1. Pd2La2O5 in P42/m: HSE06 volume of the unit cell (Z = 2) 251.3 Å³, volume per atom 13.96 Å³
2. Cu3NiO6 in Cmmm: r2SCAN volume of the unit cell 194.9 Å³, number of formula units Z 2, volume per atom 9.743 Å³
3. AlZr2AsTe2 in P-4m2: PET-OMat-S (machine-learned potential) (remark: doubtful: it relaxed to a cell whose proportions differ from the given one's by over 8%) volume of the unit cell 132.2 Å³, number of atoms in the cell 6
4. AlTl2CsF6 in R-3m: r2SCAN volume of the unit cell (hexagonal axes, Z = 3) 600.3 Å³
5. SnInAg6 in P4/mmm: PET-MAD-S 1.6 (machine-learned potential) volume of the unit cell (Z = 1) 149.6 Å³
6. Au2TaMg in I4/mmm: vdW-DF-cx volume of the unit cell (Z = 2) 139.4 Å³, volume per atom 17.43 Å³
7. Zn2Pb2SeSTe2 in P3m1: PBEsol volume of the unit cell 255.3 Å³, number of formula units Z 1
8. LuAu2In in Fm-3m: r2SCAN volume of the unit cell (Z = 4) 323.2 Å³, volume per atom 20.20 Å³
9. AgB in P63/mmc: PBEsol volume of the unit cell 49.41 Å³, number of formula units Z 2
10. KInP2S7 in C2: HSE06 volume of the unit cell 583.5 Å³, number of atoms in the cell 22
11. Hf2S4BrCl3 in P1: HSE06+D3 volume of the unit cell 245.7 Å³, number of formula units Z 1
12. NbMg2Sb3 in Cmcm: PET-OMat-S (machine-learned potential) volume of the unit cell 585.4 Å³, number of formula units Z 4
13. Cr4MnCaSe8 in F-43m: HSE06 volume of the unit cell (56 atoms) 1292 Å³
14. ZnIr3Sc2 in P-3m1: HSE06 volume of the unit cell (6 atoms) 92.64 Å³
15. Co4YSm in F-43m: r2SCAN volume of the unit cell 375.1 Å³, number of formula units Z 4
16. beryllonite (sodium beryllium phosphate) in P21/c: r2SCAN+rVV10 volume of the unit cell (84 atoms) 882.8 Å³
17. SbS2F6 in P-1: r2SCAN+rVV10 volume of the unit cell (36 atoms) 538.9 Å³, volume per atom 14.97 Å³
18. PbAuO2 in P-1: vdW-DF3-opt2 volume of the unit cell (8 atoms) 137.8 Å³
19. Cu2ZnSiSe4 in Pc: r2SCAN volume of the unit cell (16 atoms) 338.4 Å³
20. TaLi2NaO4 in C2/c: r2SCAN volume of the unit cell 665.6 Å³, number of atoms in the cell 64
21. Pd5Mo in Cmmm: r2SCAN volume of the unit cell (12 atoms) 178.7 Å³
22. MgDy2O2Cl4 in P-3m1: rev-vdW-DF2 volume of the unit cell 184.5 Å³, number of formula units Z 1
23. Hf2ZrGeO8 in C222: LDA volume of the unit cell (24 atoms) 306.6 Å³
24. PbZr4Y4Sb3 in I4mm: PET-MAD-S 1.6 (machine-learned potential) volume of the unit cell 623.5 Å³, number of atoms in the cell 24
25. Ca2SrBa3K2 in R3m: PBE volume of the unit cell (hexagonal axes) 1404 Å³, number of atoms in the cell 24
26. Ti5In4Si in P4/mmm: r2SCAN volume of the unit cell (Z = 1) 180.5 Å³
27. CaKPO4 in Pnma: r2SCAN volume of the unit cell 360.9 Å³, number of formula units Z 4
28. Mg3SSe2 in P-3m1: PBEsol volume of the unit cell (Z = 1) 115.4 Å³, volume per atom 19.24 Å³
29. Nb3N in Pnma: r2SCAN volume of the unit cell (16 atoms) 241.9 Å³
30. RbScNiN2 in P-4m2: MACE-MPA-0 (machine-learned potential) volume of the unit cell (5 atoms) 94.60 Å³, volume per atom 18.92 Å³
31. SnAgCu2 in Fm-3m: MACE-MPA-0 (machine-learned potential) volume of the unit cell (16 atoms) 257.4 Å³
32. Al3BSb4 in Pmm2: r2SCAN volume of the unit cell 211.3 Å³, number of formula units Z 1, volume per atom 26.41 Å³